compound & symmetry & method & remark & result \\
\hline
AgBO$_{2}$ & C2/m & r2SCAN & - & conventional cell volume (16 atoms) 196.2 Å³ \\
Tc$_{3}$Co & R$\bar{3}$m & r2SCAN & - & unit cell volume (hexagonal axes) 474.1 Å³; number of atoms in the cell 36 \\
LaY$_{2}$LuO$_{6}$ & P3m1 & PBEsol & - & volume of the conventional unit cell 137.4 Å³; number of atoms in the cell 10 \\
Hf4Ta2Nb2SiGe3 & C2 & r2SCAN & - & cell volume V (24 atoms) 434.6 Å³; volume per atom 18.11 Å³ \\
AgTaS$_{2}$ & P6$_{3}$/mmc & r²SCAN+rVV10 & - & unit cell volume 149.1 Å³; number of atoms in the cell 8; volume per atom 18.64 Å³ \\
W$_{3}$MoN$_{4}$ & P$\bar{6}$m2 & AM05 & - & cell volume (8 atoms) 80.00 Å³; volume per atom 10.00 Å³ \\
Li$_{5}$Cu$_{2}$Fe$_{5}$O$_{12}$ & C2 & r²SCAN+U & - & unit cell volume 444.0 Å³; number of formula units Z 2 \\
HfZr$_{5}$Rh$_{4}$Cu$_{2}$ & I4mm & r²SCAN+rVV10 & - & unit cell volume 414.4 Å³; number of atoms in the cell 24 \\
TiMo$_{2}$Ga$_{2}$B$_{4}$ & Immm & r2SCAN & - & cell volume V (Z = 2) 189.9 Å³ \\
Mn3As2 & P-3m1 & r2SCAN & - & unit cell volume (Z = 1) 92.95 Å³ \\
K$_{2}$Ga$_{2}$O(PO$_{4}$)$_{2}$ & P$\bar{1}$ & r2SCAN & - & cell volume V 222.8 Å³; number of atoms in the cell 15 \\
Mg3RhPt2 & P-3m1 & PBEsol & - & unit cell volume (Z = 2) 179.7 Å³ \\
Co₃ErSi₂ & Imma & PBE & - & cell volume 322.6 Å³; number of atoms in the cell 24 \\
Mn$_{2}$SnTe$_{4}$ & Cmmm & LDA & not the ground state & cell volume (Z = 2) 357.4 Å³ \\
CsBiSe$_{2}$ & R$\bar{3}$m & vdW-DF-C09 & - & unit cell volume (hexagonal axes, Z = 3) 396.3 Å³; volume per atom 33.03 Å³ \\
ZrRhPdAu & Pmmm & LDA & - & conventional cell volume 62.49 Å³; number of formula units Z 1 \\
CdZnSnSe$_{4}$ & I$\bar{4}$ & PET-OMat-S (machine-learned potential) & - & conventional cell volume (Z = 2) 398.8 Å³ \\
Sr2AgCd & Amm2 & r2SCAN & - & conventional cell volume 270.0 Å³; number of atoms in the cell 8 \\
K$_{2}$PdCd$_{2}$Cl$_{8}$ & C2/m & r2SCAN & - & unit cell volume (26 atoms) 664.4 Å³; volume per atom 25.55 Å³ \\
Ni$_{8}$Nb$_{15}$WO$_{48}$ & P1 & r²SCAN+U & - & conventional cell volume 805.7 Å³; number of formula units Z 1 \\
InAlAsP & Pmn21 & PET-MAD-S 1.6+D3(BJ) (machine-learned potential) & - & unit cell volume 190.1 Å³; number of atoms in the cell 8 \\
LaTiO3 & P3m1 & PBE & - & cell volume (Z = 1) 67.68 Å³; volume per atom 13.54 Å³ \\
MgHg$_{2}$Be$_{2}$ZnS$_{6}$ & Cm & PBEsol & - & unit cell volume 469.4 Å³; number of formula units Z 2; volume per atom 19.56 Å³ \\
AgInSnTe2Se2 & P1 & HSE06 & - & volume of the unit cell 225.8 Å³; number of formula units Z 1 \\